Computed values

Task: estimate the r2SCAN+rVV10 result for Bi2MoO5 [No. 29].
Answer: magnetic moment 0.00 μB/formula unit

Task: estimate the r2SCAN+U result for LiV4O5 [No. 2].
Answer: total magnetic moment 0.00 μB/formula unit